Formula, Space group, Case, Method, Remark, Result
ThRu4B4, I41/acd, -, r2SCAN meta-GGA, -, "ε″ (interband, 0.5 eV) 15; ε″ (interband, 0.75 eV) 22; ε″ (interband, 1 eV) 32; ε″ (interband, 1.25 eV) 34; ε″ (interband, 1.5 eV) 35; ε″ (interband, 2 eV) 31"
CaSn2P2, R-3m, -, r²SCAN+rVV10, "metallic, and in good metals electrons carry most of the heat", "ratio of bulk modulus to shear modulus 1.42; longitudinal elastic wave velocity (v_l) 4.72 km s⁻¹; S-wave velocity V_S 2.84 km s⁻¹; average acoustic velocity 3.14 km s⁻¹; Debye characteristic temperature 324 K; κ_L,min 0.69 W/(m K)"
Y2ZnGa3, Pmm2, -, r2SCAN meta-GGA, -, average Bader volume of Y 16.5 Å^3; average Bader volume of Zn 20.3 Å^3; average Bader volume of Ga 22.7 Å^3
zirconium phosphate sulfate, Pc, -, "the Bethe-Salpeter equation (on r²SCAN's bands, from G0W0's gap)", -, calculated energy of the lowest optically active exciton (with E_g from G0W0) 6.48 eV
NaGaBiSb3, Pnma, -, r²SCAN+rVV10, -, calculated band-gap energy 0.26 eV
La4Si2O7Se3, I41/amd, "vanadium-for-La substitution, 16h site at (0, 0.01, 0.33)", r²SCAN with HSE06 band edges, -, "0–0 transition energy for electron capture starting from charge state 0 2.28 eV; Franck–Condon relaxation energy on electron trapping by the 0 charge state 0.67 eV; average phonon energy for electron capture in charge state 0 43 meV; Huang–Rhys factor S (lower bound, electron capture, q = 0) 15.6; classical barrier for nonradiative electron capture in the 0 charge state 0.98 eV; emission maximum assuming radiative electron capture by a center of charge 0 1.62 eV"
KDyS2(0001)/rhombohedral Al2O3(0001), -, -, r²SCAN+rVV10 with HSE06 band edges, 4f levels left out, valence-band edge of KDyS2 above that of Al2O3 2.63 eV; conduction-band edge of KDyS2 above that of Al2O3 -2.40 eV
KCaAs, P4/nmm, -, TASK, doubtful, orientationally averaged effective hole mass (harmonic average) 3.307 m₀
HfTaNiSi2, C2/m, -, r2SCAN meta-GGA, -, B_0 202 GPa
Co4Pd5, I4/mmm, -, r2SCAN meta-GGA, -, atomic volume 13.3 Å³ per atom
Pd7Sn3, C2/m, 119Sn Mössbauer spectrum, r2SCAN meta-GGA, -, average isomer shift relative to CaSnO3 or SnO2 1.60 mm/s
Mn9Te8, P1, -, r²SCAN+rVV10, -, separation of the two highest valence bands in the VBM spin channel 0.17 eV